Calculated properties

r2SCAN+DMFT at 600 K with a fixed double counting predicts that ScNi4Al3 (R-3m) has a magnetic-ion character at the poorer band edge in DMFT, set to 0 if gapless or if a wide band determines the gap of 0.00 %.